Within DFT (PBE), LiNiPO4 in Pnma (remark: the highest polar mode's) is found to have a frequency of the q = 0 transverse optical mode of 1070 1/cm.
In the lab, RbF (Fm-3m) shows a zone-centre TO phonon of 156 cm⁻¹ (infrared reflectivity oscillator fit). Within vdW-DF2, rock-salt RbF is found to have a frequency of the q = 0 transverse optical mode of 159 1/cm.